DFT results

* rock-salt ScS (space group Fm-3m, no. 225): LDA+SOC cell volume 132.5 Å³, number of atoms in the cell 8, volume per atom 16.57 Å³
* Hf₃N₄ (space group I-43d, no. 220): SevenNet-l3i5 (machine-learned potential) unit cell volume (Z = 4) 438.8 Å³